Compound; Symmetry; Case; Method; Energy relative to the β-tin structure [meV/atom]
bct Sn; I4/mmm; started as I4/mmm; GFN1-xTB (tight binding); -495.3